Computed values

We ran BEEF-vdW on ordered Ga0.5Al0.5Bi (Pmm2, orthorhombic) (-3% biaxial strain parallel to (001)) and found that its computed energy band gap is 0.00 eV.